Calculated properties

As–Te glass (33 at.% As and 67 at.% Te)
functional: r²SCAN with HSE06's shift
remark: a learned potential made the glass; this method failed a lab check: Tauc gap, between like materials
calculated optical gap E_opt from Tauc extrapolation: 0.712 eV

LiSiBAlOx glass (Li:Si:B:Al = 35:30:27:8)
functional: r²SCAN with HSE06's shift
remark: a learned potential made the glass
calculated optical gap E_opt from Tauc extrapolation: 6.88 eV
n at 633 nm: 1.535

TaZrLaOx glass (Ta:Zr:La = 54:39:7)
functional: r²SCAN with HSE06's shift
remark: a learned potential made the glass
calculated optical gap E_opt from Tauc extrapolation: 4.925 eV
n at 633 nm: 2.132

AlTiOx glass (Al:Ti = 93:7)
functional: r²SCAN with HSE06's shift
remark: a learned potential made the glass
calculated optical gap E_opt from Tauc extrapolation: 4.520 eV
n at 633 nm: 1.720

ZrHfZnOx glass (Zr:Hf:Zn = 51:35:14)
functional: r²SCAN with HSE06's shift
remark: a learned potential made the glass
calculated optical gap E_opt from Tauc extrapolation: 5.274 eV
n at 633 nm: 2.114

TaSiOx glass (Ta:Si = 74:26)
functional: r²SCAN with HSE06's shift
remark: a learned potential made the glass
calculated optical gap E_opt from Tauc extrapolation: 4.897 eV
n at 633 nm: 1.903

amorphous Si95Li5 oxide
functional: r²SCAN with HSE06's shift
remark: a learned potential made the glass
calculated optical gap E_opt from Tauc extrapolation: 7.72 eV
n at 633 nm: 1.474

As–Se–S glass (10 at.% As, 76 at.% Se and 14 at.% S)
functional: r²SCAN with HSE06's shift
remark: a learned potential made the glass; this method failed a lab check: Tauc gap, between like materials
calculated optical gap E_opt from Tauc extrapolation: 1.523 eV